{"compound": "Sc₄SeS₃", "space_group": "#65", "method": "r2SCAN", "unit cell volume (16 atoms) [Å³]": 295.3}
{"compound": "C₆H₁₂S₂", "space_group": "#2", "method": "r2SCAN+D3(BJ)", "unit cell volume [Å³]": 396.2, "number of atoms in the cell": 40}
{"compound": "W₂IrPt", "space_group": "#65", "method": "r2SCAN+SOC", "unit cell volume [Å³]": 120.4, "number of formula units Z": 2}
{"compound": "hexagonal close-packed V", "method": "GAM", "unit cell volume [Å³]": 27.85, "number of atoms in the cell": 2}
{"compound": "In₄GaP₂As₃", "space_group": "#160", "method": "PBEsol", "unit cell volume (hexagonal axes, 30 atoms) [Å³]": 778.8}
{"compound": "Pb₃STe₂", "space_group": "#164", "method": "PET-OMat-S (machine-learned potential)", "unit cell volume (Z = 1) [Å³]": 194.7}
{"compound": "zinc-blende CdTe", "space_group": "#216", "method": "optB88-vdW", "unit cell volume [Å³]": 283.5, "number of atoms in the cell": 8, "volume per atom [Å³]": 35.44}
{"compound": "BaThTe₄", "space_group": "#4", "method": "r2SCAN+rVV10", "unit cell volume (Z = 2) [Å³]": 403.7}
{"compound": "MgCo₂Pd₉", "space_group": "#139", "method": "r2SCAN", "unit cell volume [Å³]": 697.5, "number of atoms in the cell": 48}
{"compound": "La₂BiSbO₄Te₂", "space_group": "#38", "method": "PBEsol", "unit cell volume (Z = 2) [Å³]": 402.5}
{"compound": "Ra₄TeSeF₄", "space_group": "#65", "method": "sX-LDA", "unit cell volume (20 atoms) [Å³]": 521.9}
{"compound": "Zn2GeSiN4", "space_group": "I-4", "method": "PET-MAD-S 1.6 (machine-learned potential)", "unit cell volume [Å³]": 172.1, "number of atoms in the cell": 16, "volume per atom [Å³]": 10.75}